Calculated properties

According to DFT-r2SCAN, cotunnite HfO2 (Pnma) (remark: no self-trapped carrier was found) has a self-trapping energy of the electron polaron of 0.00 eV and an energy gain from electron self-localization on a metal or metalloid atom of 0.00 eV.